KSiClO3 in R3m by r2SCAN+rVV10 -> unit-cell volume (hexagonal axes) 1423 Å³, number of atoms in the cell 72
potassium yttrium sulfide (KYS2) in R-3m, rhombohedral by DFT-PBE -> unit-cell volume (hexagonal axes) 314.1 Å³, number of formula units Z 3, volume per atom 26.17 Å³
ZnSnN2 in R3m by DFT-PBEsol -> cell volume V (hexagonal axes, 12 atoms) 162.3 Å³, volume per atom 13.53 Å³
SeI2 (selenium diiodide) in Fd-3m, cubic by r2SCAN+rVV10 -> volume of the conventional unit cell (24 atoms) 2047 Å³
cesium scandium zinc fluoride (CsScZnF6) in P312, trigonal by SevenNet-0 (machine-learned potential) -> cell volume V 175.1 Å³, number of atoms in the cell 9
Pb2ZrTiO6 (PZT 50/50) in P4/mmm, tetragonal by SevenNet-0 (machine-learned potential) -> volume of the unit cell (10 atoms) 138.0 Å³
intermetallic Nb2NiAl3 in P63/mmc, hexagonal by DFT (LDA) -> cell volume 171.5 Å³, number of formula units Z 2
LuRh4Zn3 in Cmmm by DFT-PBE -> unit cell volume 239.7 Å³, number of atoms in the cell 16, volume per atom 14.98 Å³
LaBO3 (lanthanum borate) in R-3c, rhombohedral by r2SCAN+rVV10 -> conventional cell volume (hexagonal axes) 416.4 Å³, number of atoms in the cell 30, volume per atom 13.88 Å³
β-nickel monoaluminide by DFT-PBE -> unit cell volume (Z = 1) 24.27 Å³
intermetallic Ta5Mo in C2/m, monoclinic by WC -> unit-cell volume 208.0 Å³, number of atoms in the cell 12
B6N5As in Amm2, orthorhombic by r2SCAN+D3(BJ) -> unit cell volume (Z = 2) 243.1 Å³
AgVO4 in C2/c by DFT-r2SCAN -> cell volume 369.8 Å³, number of formula units Z 4
magnesium cadmium selenide (MgCdSe2) in Amm2, orthorhombic by DFT-r2SCAN -> volume of the unit cell 460.3 Å³, number of formula units Z 4
tetragonal cadmium phosphide by r2SCAN+rVV10 -> volume of the conventional unit cell (40 atoms) 938.8 Å³, volume per atom 23.47 Å³
Zr5S2Se4Te4 in P3m1, trigonal by r2SCAN+D3(BJ) -> conventional cell volume 404.4 Å³, number of formula units Z 1
Ag2InAsS4 in C2, monoclinic by DFT-r2SCAN -> cell volume V 392.7 Å³, number of atoms in the cell 16
tin bismuth arsenide (SnBi2As) in C2/m, monoclinic by DFT-r2SCAN -> cell volume 233.0 Å³, number of formula units Z 2, volume per atom 29.13 Å³
hafnium tin carbide (HfSnC2) in P3m1, trigonal by PET-OMat-S (machine-learned potential) -> cell volume (Z = 3) 194.6 Å³, volume per atom 16.21 Å³
intermetallic EuGa2 in P63/mmc, hexagonal by DFT-PBE -> cell volume V (6 atoms) 135.5 Å³, volume per atom 22.58 Å³
WS2 (tungsten disulfide) in P63/mmc, hexagonal by PET-OMAD-S+D3(BJ) (machine-learned potential) -> unit cell volume (Z = 2) 99.17 Å³
scheelite-type LuVO4 in I41/a by SevenNet-l3i5 (machine-learned potential) -> unit cell volume 277.9 Å³, number of atoms in the cell 24
Ac2O2Te in I4/mmm, tetragonal by r2SCAN+rVV10 -> unit cell volume 243.3 Å³, number of atoms in the cell 10, volume per atom 24.33 Å³
intermetallic W4Nb3 in R3m, rhombohedral by DFT-r2SCAN -> conventional cell volume (hexagonal axes) 349.6 Å³, number of formula units Z 3
lithium manganese carbide (LiMnC) in Fddd, orthorhombic by DFT-r2SCAN -> unit cell volume (48 atoms) 483.4 Å³
BiNbReO6 in P21 by DFT-HSE06 -> conventional cell volume (Z = 2) 243.5 Å³, volume per atom 13.53 Å³
lead hafnium titanium oxide (Pb3HfTi2O9) in P4/mmm, tetragonal by DFT-PBE -> unit-cell volume 196.3 Å³, number of formula units Z 1
terbium zinc arsenide (TbZn3As3) in P63/mmc, hexagonal by DFT-r2SCAN -> cell volume V (Z = 2) 298.9 Å³, volume per atom 21.35 Å³
Ba2HfOS3 in Immm, orthorhombic by DFT-r2SCAN -> volume of the unit cell (14 atoms) 339.5 Å³
intermetallic La3Pd2CuAl3 in P-62m, hexagonal by DFT-r2SCAN -> cell volume (9 atoms) 196.5 Å³
C10H10Br2Cu2N2 in P-1, triclinic by r2SCAN+rVV10 -> volume of the unit cell (Z = 2) 550.7 Å³
GaBAl2N4 in Pm, monoclinic by DFT-PBEsol -> unit cell volume 75.82 Å³, number of formula units Z 1, volume per atom 9.478 Å³